Calculated properties

When the point defect La_Hg in HgCdO2 in R-3m, No. 166 is calculated with DFT-HSE06, the (+1/0) thermodynamic transition level above the valence band edge is 1.68 eV and the (+1/0) thermodynamic transition level below the conduction band edge is 0.24 eV.

When the point defect Dy_Sr in Sr6SnO8 in Fm-3m, No. 225 is calculated with DFT-HSE06 (remark: further charges may be stable; 4f levels left out), the (+1/0) thermodynamic transition level above the valence band edge is 3.93 eV and the (+1/0) thermodynamic transition level below the conduction band edge is 0.04 eV.

When the point defect H_i in alpha-quartz-type GaAsO4 is calculated with DFT-HSE06 (remark: further charges may be stable), the (+1/0) thermodynamic transition level above the valence band edge is 4.60 eV, the (+1/0) thermodynamic transition level below the conduction band edge is 0.81 eV, the (0/−1) thermodynamic transition level above the valence band edge is 5.00 eV and the (0/−1) thermodynamic transition level below the conduction band edge is 0.40 eV.

When the point defect V_Hg in Cu2HgSiTe2S2 in C2, No. 5 is calculated with r2SCAN with HSE06 band edges (remark: further charges may be stable), the (−1/−2) thermodynamic transition level above the valence band edge is 0.20 eV and the (−1/−2) thermodynamic transition level below the conduction band edge is 0.82 eV.